NiBNP [P6̄m2, hexagonal] by LDA => cell volume 50.53 Å³, number of atoms in the cell 4
TiSn [P6₃/mmc, hexagonal] by PBEsol => cell volume 85.78 Å³, number of formula units Z 2